Computed values

GaLa2Si [Amm2] by r²SCAN => shear modulus 39.8 GPa, Young's modulus 97.7 GPa, Poisson ratio 0.23, density 5.76 g/cm³, hydrostatic bulk modulus 59.5 GPa, universal anisotropy index 0.31
Be2MgO8V2 [P-3] by r²SCAN => shear modulus 57 GPa, Young's modulus 148 GPa
GeTa3 [P42/n] by r²SCAN => shear modulus 82.9 GPa, Young's modulus 220 GPa, Poisson ratio 0.33, density 14.8 g/cm³, hydrostatic bulk modulus 213 GPa, universal anisotropy index 0.20 [observed: GeTa3 (Fe3P type, I-4): density 14.83 g/cm³ (X-ray density, X-ray powder diffraction)]
Ca3P4Si [Pnma] by r²SCAN => shear modulus 31.5 GPa, Young's modulus 79.2 GPa, Poisson ratio 0.26, density 2.59 g/cm³, hydrostatic bulk modulus 53.4 GPa, universal anisotropy index 0.44
Fe4NbRh [F-43m] by r²SCAN => shear modulus 86.6 GPa, Young's modulus 225 GPa, Poisson ratio 0.30, density 8.89 g/cm³, hydrostatic bulk modulus 188 GPa, universal anisotropy index 0.20
Cu3Ag2Au3 [Immm] by r²SCAN => shear modulus 31.9 GPa, Young's modulus 89.0 GPa, Poisson ratio 0.39, density 13.6 g/cm³, hydrostatic bulk modulus 139 GPa, universal anisotropy index 4.2
Pd7Te [Fm-3m] by r²SCAN => shear modulus 26.3 GPa, Young's modulus 74.9 GPa, Poisson ratio 0.43, density 11.6 g/cm³, hydrostatic bulk modulus 168 GPa, universal anisotropy index 3.8
NdMn3V4O12 [Im-3] by r²SCAN+U => shear modulus 98 GPa, Young's modulus 256 GPa
AlO6Sr2V [Fm-3m] by r²SCAN => shear modulus 125 GPa, Young's modulus 307 GPa, Poisson ratio 0.23, density 5.30 g/cm³, hydrostatic bulk modulus 191 GPa, universal anisotropy index 0.26
K-dawsonite (KAl(CO3)(OH)2) by r²SCAN => shear modulus 15.3 GPa, Young's modulus 41.6 GPa, Poisson ratio 0.36, density 2.51 g/cm³, hydrostatic bulk modulus 41.0 GPa, universal anisotropy index 10
Al3Mn4 [C2/m] by r²SCAN => shear modulus 56 GPa, Young's modulus 135 GPa
Fe4MnTi [F-43m] by r²SCAN => shear modulus 86.1 GPa, Young's modulus 218 GPa, Poisson ratio 0.26, density 7.01 g/cm³, hydrostatic bulk modulus 155 GPa, universal anisotropy index 0.01
FeGeSc [I4/mmm] by r²SCAN => shear modulus 63.0 GPa, Young's modulus 158 GPa, Poisson ratio 0.25, density 5.81 g/cm³, hydrostatic bulk modulus 105 GPa, universal anisotropy index 1.0
Ag3InSc4 [R-3m] by r²SCAN => shear modulus 32.5 GPa, Young's modulus 86.5 GPa, Poisson ratio 0.33, density 6.24 g/cm³, hydrostatic bulk modulus 84.8 GPa, universal anisotropy index 1.9
CoIn2Se4 [I-42m] by r²SCAN+rVV10 => shear modulus 19.3 GPa, Young's modulus 49.5 GPa, Poisson ratio 0.28, density 5.37 g/cm³, hydrostatic bulk modulus 37.9 GPa, universal anisotropy index 1.1
Ba2GaTe5Y [Cmc21] by r²SCAN+rVV10 => shear modulus 17.1 GPa, Young's modulus 43.6 GPa, Poisson ratio 0.28, density 5.58 g/cm³, hydrostatic bulk modulus 31.9 GPa, universal anisotropy index 1.1
Ba3Bi3In [Cmce] by r²SCAN+rVV10 => shear modulus 14.3 GPa, Young's modulus 37.1 GPa, Poisson ratio 0.30, density 6.53 g/cm³, hydrostatic bulk modulus 30.2 GPa, universal anisotropy index 0.43
Ca3Pt7Si2 [R-3m] by r²SCAN => shear modulus 61.5 GPa, Young's modulus 161 GPa, Poisson ratio 0.31, density 11.9 g/cm³, hydrostatic bulk modulus 143 GPa, universal anisotropy index 0.52
Ca2FeSi2 [C2/m] by r²SCAN => shear modulus 46.0 GPa, Young's modulus 110 GPa, Poisson ratio 0.20, density 3.09 g/cm³, hydrostatic bulk modulus 59.2 GPa, universal anisotropy index 0.51
InNi2Ti2 [P4/mbm] by r²SCAN => shear modulus 72.9 GPa, Young's modulus 189 GPa, Poisson ratio 0.29, density 7.39 g/cm³, hydrostatic bulk modulus 151 GPa, universal anisotropy index 0.05
Ni by r²SCAN => shear modulus 108 GPa, Young's modulus 279 GPa [observed: shear modulus 77 GPa, Young's modulus 200 GPa (fcc, 298 K)]
As2Ba2Cd [Cmc21] by r²SCAN+rVV10 => shear modulus 23.1 GPa, Young's modulus 58.1 GPa, Poisson ratio 0.26, density 5.53 g/cm³, hydrostatic bulk modulus 39.7 GPa, universal anisotropy index 0.45
Ag5Al2Mg [I4/mmm] by r²SCAN => shear modulus 30.9 GPa, Young's modulus 84.1 GPa, Poisson ratio 0.36, density 7.65 g/cm³, hydrostatic bulk modulus 101 GPa, universal anisotropy index 8.5
Ba8PtSr6 [R-3] by r²SCAN => shear modulus 5.7 GPa, Young's modulus 14.5 GPa, Poisson ratio 0.28, density 3.38 g/cm³, hydrostatic bulk modulus 10.8 GPa, universal anisotropy index 3.5
Mn5V4W [P4/mmm] by r²SCAN => shear modulus 79.8 GPa, Young's modulus 191 GPa, Poisson ratio 0.20, density 8.30 g/cm³, hydrostatic bulk modulus 104 GPa, universal anisotropy index 0.09
Mg2Co3Ni [R-3m] by r²SCAN => shear modulus 56.5 GPa, Young's modulus 147 GPa, Poisson ratio 0.30, density 5.95 g/cm³, hydrostatic bulk modulus 123 GPa, universal anisotropy index 0.32
C8H8BF2LiN2O4 [P21/m] by r²SCAN+rVV10 => shear modulus 7.1 GPa, Young's modulus 18.6 GPa, Poisson ratio 0.31, density 1.61 g/cm³, hydrostatic bulk modulus 16.1 GPa, universal anisotropy index 1.7
BrF8OP [Pna21] by r²SCAN+rVV10 => shear modulus 5 GPa, Young's modulus 14 GPa
GeAsTe3 [P21/m] by r²SCAN+rVV10 => shear modulus 15.5 GPa, Young's modulus 40.4 GPa, Poisson ratio 0.30, density 6.15 g/cm³, hydrostatic bulk modulus 32.2 GPa, universal anisotropy index 1.1
ScAsTe [Pnma] by r²SCAN => shear modulus 47 GPa, Young's modulus 117 GPa
C4MnY3 [Immm] by r²SCAN => shear modulus 89 GPa, Young's modulus 212 GPa
AlAuEu [Pnma] by r²SCAN => shear modulus 28.1 GPa, Young's modulus 74.5 GPa, Poisson ratio 0.33, density 9.31 g/cm³, hydrostatic bulk modulus 71.4 GPa, universal anisotropy index 0.46